First-principles data

Crystal, Space group, Method, max. static d_eff (all polarizations parallel) [pm/V], Powder average of the second-order non-linear coefficient d at zero frequency [pm/V]
bismuth oxyiodate (BiO(IO₃)), Pca2₁, "r2SCAN, static, by perturbation theory", 15.48, 9.06